Crystal  Symmetry  Theory  Best power factor with electrons, as a mean over directions, by a model fitted to full matrix elements [μW/(cm K²)]
Al2S3  R-3c, No. 167  a model fitted to full electron-phonon transport (PBEsol, on bands fitted to HSE06's)  8.7